When cubic Ba2InBiO6 (space group Fm-3m) is calculated with PET-OMat-S+D3(BJ) (machine-learned potential), the unit cell volume (Z = 4) is 622.0 Å³ and the volume per atom is 15.55 Å³.
We ran DFT-PBEsol on tetragonal Rb3OsS4 (space group I4/mmm) and found that its volume of the unit cell is 450.9 Å³ and its number of atoms in the cell is 16.
We ran DFT-r2SCAN on tetragonal Fe6AlGaSi4 (space group I4/mmm) and found that its conventional cell volume is 253.7 Å³ and its number of formula units Z is 2.
When monoclinic ZrWGa6 (space group C2/m) is calculated with DFT-PBE, the unit-cell volume (Z = 2) is 263.1 Å³ and the volume per atom is 16.44 Å³.
When tetragonal CsRbTlCl3 (space group I4/mmm) is calculated with DFT-r2SCAN, the unit-cell volume (Z = 4) is 754.8 Å³.
When monoclinic NH4SCN (space group P21/c) is calculated with r²SCAN+rVV10, the cell volume V is 365.4 Å³, the number of formula units Z is 4 and the volume per atom is 11.42 Å³.
When monoclinic CsRbRuO4 (space group P21/m) is calculated with DFT-r2SCAN, the volume of the conventional unit cell is 294.6 Å³, the number of atoms in the cell is 14 and the volume per atom is 21.04 Å³.
When AlIn5As6 (space group P31m) is calculated with PET-MAD-S 1.6 (machine-learned potential), the conventional cell volume is 328.8 Å³ and the number of formula units Z is 1.
When hexagonal W (space group P6/mmm) is calculated with MACE-MPA-0 (machine-learned potential), the unit cell volume (3 atoms) is 50.14 Å³ and the volume per atom is 16.71 Å³.
We ran r²SCAN+D4 on monoclinic Nb2PtTe7 (space group C2/m) and found that its volume of the conventional unit cell is 1115 Å³ and its number of formula units Z is 4.
When hexagonal Re9C2N (space group P-62m) is calculated with DFT-r2SCAN, the conventional cell volume is 147.6 Å³ and the number of atoms in the cell is 12.
When cubic LiRhAl2 (space group Fm-3m) is calculated with PET-OMat-S (machine-learned potential), the unit cell volume (Z = 4) is 219.3 Å³.